DFT results

## layered LiFeO2 in R-3m
HSE06 results
largest magnitude of the magnetisation integrated over one Fe-centred atomic sphere: 4.04 μB
largest magnitude of the magnetisation integrated over one O-centred atomic sphere: 0.33 μB
measured: LiFeO2 (tetragonal, I41/amd): ordered moment 4.5 μB (for Fe, 77 K)

## MoSr3O6 in #148
r2SCAN+rVV10 results
bulk modulus: 111 GPa